[vdW-DF2] ZnInAlSeTe₃ [P1]: cell volume V = 239.1 Å³, number of atoms in the cell = 7, volume per atom = 34.16 Å³
[DFT (r2SCAN)] LaMnFeCrN₄ [P3₂]: cell volume V (Z = 3) = 308.4 Å³
[DFT (r2SCAN)] ScHf₄N₅ [I4/m]: cell volume V = 230.4 Å³, number of formula units Z = 2
[hybrid DFT (HSE06)] CoMn2O4 [I41/amd]: cell volume V = 303.2 Å³, number of formula units Z = 4, volume per atom = 10.83 Å³
[DFT (r2SCAN)] wurtzite GaP [P6₃mc]: cell volume V (4 atoms) = 81.04 Å³
[r²SCAN+rVV10] Mg4ZnSe5 [R3m]: cell volume V (hexagonal axes, 30 atoms) = 757.5 Å³
[hybrid DFT (HSE06)] Cu₂AlGaO₄ [P-6m2]: cell volume V (16 atoms) = 167.5 Å³, volume per atom = 10.47 Å³
[SevenNet-l3i5 (machine-learned potential)] CaCAs₂ [R-3m] (remark: doubtful: it relaxed to a cell whose proportions differ from the given one's by over 8%): cell volume V (hexagonal axes) = 363.4 Å³, number of formula units Z = 3